DFT results

crystal & space group & functional & result \\
\hline
LaThPS3 & Pc & DFT-r2SCAN & magnetic moment 0.00 μB/formula unit \\
Ni$_5$Ge & Cmmm & DFT-r2SCAN & total moment μ$_{tot}$ 2.13 μB per formula unit \\